Calculated properties

## C5H5BrClN (Pca21), at 1 GPa
HSE06+D3(BJ) results
remark: doubtful
hole mass (harmonic mean over directions): 3.894 m_e

## monoclinic LaGa3Al4O12 (lanthanum gallium aluminum oxide) (Cm, #8)
r2SCAN results
hole mass (harmonic mean over directions): 3.201 m_e

## tetragonal SiPtO4 (I41md, #109)
SG4 results
hole mass (harmonic mean over directions): 1.599 m_e

## monoclinic C4H2N10O7 (Pc, #7), pressurized to 1.5 GPa
r2SCAN+D3(BJ) results
hole mass (harmonic mean over directions): 2.750 m_e

## La3TaSe7 (Cmcm)
r2SCAN results
hole mass (harmonic mean over directions): 0.344 m_e

## trigonal Al2CaGe2O8 (P-3, #147)
mTASK results
remark: doubtful
hole mass (harmonic mean over directions): 5.841 m_e

## trigonal GaSrSiH (P3m1, #156), (10-10) biaxial strain, ε_∥ = +2.4%, ε_⊥ = 0
PBEsol results
remark: doubtful: two programs disagree under PBEsol
hole mass (harmonic mean over directions): 0.542 m_e

## Rb2TeBrCl5 (Cm)
r2SCAN+D3(BJ)-ATM results
hole mass (harmonic mean over directions): 1.803 m_e

## monoclinic GeSi13 (Cm, #8), pressurized to 1 GPa
r2SCAN results
hole mass (harmonic mean over directions): 0.215 m_e

## Li2BaGeSTeSe2 (Cm)
PBEsol results
hole mass (harmonic mean over directions): 0.673 m_e

## monoclinic strontium metavanadate (C2/m, #12)
MVS results
remark: doubtful
hole mass (harmonic mean over directions): 7.296 m_e

## Mg3BeCd2Se6 (P1)
PBEsol results
hole mass (harmonic mean over directions): 0.454 m_e
energy of mixing from Be2CdSe3 and Mg2CdSe3 in the Cc structure: 13.43 meV/atom

## trigonal silicon carbide (P3m1, #156), (11-20) in-plane biaxial strain of -1%
LDA results
hole mass (harmonic mean over directions): 0.591 m_e
measured: unstrained SiC (α, P63mc): hole mass = 1 m_e (weighted average)

## cubic gallium niobate (F-43m, #216)
optB86b-vdW results
remark: doubtful
hole mass (harmonic mean over directions): 3.766 m_e

## monoclinic SbGa3Se4Te2 (Cm, #8)
r2SCAN results
remark: doubtful
hole mass (harmonic mean over directions): 0.815 m_e

## monoclinic SnCaP2O8 (C2/m, #12)
r2SCAN results
remark: doubtful
hole mass (harmonic mean over directions): 2.037 m_e